AgBr5Cl4 (I-4) was studied in r2SCAN+rVV10, where its volume of the unit cell equals 570.0 Å³ and its number of formula units Z equals 2.

LiO (lithium oxide) (P-6m2, hexagonal) was studied in PET-OMAD-S (machine-learned potential), where its cell volume V (4 atoms) equals 32.95 Å³.

Within PET-OMat-S (machine-learned potential), Sc5InGaN7 (R3m) is found to have a unit-cell volume (hexagonal axes) of 482.7 Å³, a number of formula units Z of 3 and a volume per atom of 11.49 Å³.

MoReS4 (molybdenum rhenium sulfide) (P-3m1, trigonal) was studied in PBE+D3(BJ), where its volume of the conventional unit cell (Z = 2) equals 204.3 Å³.